Simulation summary

Compound & Space group & Theory & Remark & Tunnelling current at a reverse bias of 0.3 V [log₁₀ of A/cm²] \\
\hline
FeSi$_{4}$P$_{4}$ & P1 & Kwant, on bands from HSE06 with spin-orbit coupling & for an indirect gap, without phonons & -3.9 \\